Within r2SCAN, tetragonal ScY$_{2}$P$_{2}$ (space group P4/mbm, No. 127) is found to have a reflectivity (450 nm) of 38 %, a reflectivity (550 nm) of 38 %, a reflectivity (633 nm) of 39 % and a reflectivity (650 nm) of 38 %. Within r2SCAN, rhombohedral IrLaBa$_{3}$O$_{6}$(01-12) (space group R-3c, No. 167) (top layer half a layer of BaLa, then O) (remark: The ionisation energy lies outside the usual range, so it may be wrong) is found to have a surface formation energy of 1.24 J m-2.